First-principles data

crystal	symmetry	case	functional	resistivity at 300 K of a square wire 8 nm wide in r2SCAN, with any correction for spin-orbit coupling [μΩ cm]
Mg2CuIn	#123	spin-orbit: if heavy	DFT (r2SCAN)	12.2
Ca2Rh3P	#213	spin-orbit: if heavy	DFT (r2SCAN)	98.0